TlFr₅F₆ [C2/m, No. 12] by HSE06 → theoretical E_gap 5.95 eV